Simulation summary

| crystal | space group | theory | result | observed |
|---|---|---|---|---|
| AuSc | R-3m, rhombohedral | DFT-PBEsol | density of states within about 0.4 eV of the Fermi energy 0.831 states/eV per atom; Hill-averaged shear modulus GH 41.15 GPa; modulus of elasticity (Hill average) 110.5 GPa; stiffness matrix element C11 181.6 GPa; stiffness matrix element C12 89.81 GPa; stiffness matrix element C13 79.96 GPa | - |
| Ni7Li2Si3 | I4/mmm, tetragonal | DFT-r2SCAN | cell volume per atom 10.3 Å^3/atom | - |
| K2MnBr2F4 | C2/m | r2SCAN+U | cell volume per atom 21.3 Å^3/atom | - |
| UAsS | P4/nmm, tetragonal | DFT-PBEsol | crystal density 10.01 g/cm3; D(EF) 1.90 per eV per atom | density = 9.326 g/cm³ (PbFCl type, X-ray diffraction) |